MoSe$_2$(0001) covered by Tb$_2$O$_2$Te(101), coincidence cell 2 by r2SCAN+rVV10 with HSE06 band edges (remark: 4f levels left out) -> VBO (Tb$_2$O$_2$Te − MoSe$_2$) 1.16 eV, CBO (Tb$_2$O$_2$Te − MoSe$_2$) 1.53 eV
YGaGe (Cmcm) by DFT (r2SCAN) -> bulk elastic modulus 80 GPa
Mg$_4$Ir$_2$GaSi (P$\bar{6}$m2, No. 187) by DFT (r2SCAN) -> imaginary dielectric function ε$_2$ (interband only) at 3 eV 8.5, imaginary dielectric function ε$_2$ (interband only) at 5 eV 8.3
Ca$_2$GeAs$_2$ (Cmc2$_1$, No. 36) by DFT-PBEsol -> volume per atom 23.7 Å3/atom
NiAs-type CoSb (P63/mmc) by DFT (r2SCAN) -> dω_max/dP 4.5 cm-1/GPa, γ$_i$ of the highest-frequency mode 1.86, minimum mode Grüneisen parameter for frequencies at or above 50 cm-1 1.86, bulk modulus of elasticity 112 GPa
C2H10CeCl3O3 (P-1) by r2SCAN+rVV10 -> elastic constant C$_{24}$ -1.3 GPa, elastic constant C$_{25}$ 2.7 GPa, elastic constant C$_{26}$ 6.0 GPa, elastic constant C$_{34}$ -4.1 GPa, elastic constant C$_{35}$ 0.2 GPa, elastic constant C$_{36}$ -1.1 GPa
Cd$_3$Se$_2$S (Cc, No. 9) by r2SCAN+rVV10 -> specific heat capacity at constant volume c$_V$ (T = 298 K) 0.270 J/g·K
V$_2$ZnSn$_2$ (P3m1, No. 156) by DFT (r2SCAN) -> volume per atom 19.4 Å3/atom
ordered GaSb$_{0.25}$As$_{0.75}$ (P$\bar{4}$3m, No. 215), gallium monovacancy, at the defect's most favorable μ limit by r2SCAN+rVV10 with HSE06 band edges (remark: further charges may be stable) -> defect formation energy E^f for a mid-gap Fermi level 2.46 eV
beta-Ga$_2$O$_3$, defect pair of carbon at the oxygen position and nitrogen at the oxygen position by hybrid DFT (HSE06) (remark: C_O–N_O(+4) may not be converged; the host may rearrange around C_O–N_O(+4); C_O(+5) may not be converged) -> complex binding energy (energy cost of separating the pair) for Fermi level at the host's own trapped hole's level -3.24 eV
Ba$_4$AlNbO$_8$ (P2$_1$/c, No. 14) by DFT (r2SCAN) -> conduction-band effective mass 1.90 m_0
aravaipaite (Pb$_3$AlF$_9$·H$_2$O) (P$\bar{1}$, No. 2) by r2SCAN shifted to the HSE06 gap + SOC -> n (λ = 589 nm, E at 28° to c) 1.76, refractive index at 589 nm for light polarized at 15° to a 1.76, n (λ = 589 nm, E at 14° to b) 1.77
CaSn$_5$ (Cmmm, No. 65) by DFT (r2SCAN) -> unscreened Drude ħω_p 5.96 eV, minimum Drude plasma frequency over polarization directions 5.32 eV, lowest volume plasmon energy E$_p$ 13.27 eV, −ε$_1$/ε$_2$ at 633 nm 1.1, fraction of incident sunlight absorbed by an opaque specimen 21 %, visible light transmittance of a 10 nm film 19 %
Heusler Rh$_2$MnAl by DFT (r2SCAN) -> volume per atom 13.6 Å3/atom
1T-NbSe$_2$, under 4 GPa by r2SCAN+D3(BJ) -> min. optical phonon freq. at Γ (imag. as negative) 160.3 cm^-1
Ca2Ga2Al2Se7S (Pm) by r2SCAN+rVV10 -> volume per atom 25.5 Å3/atom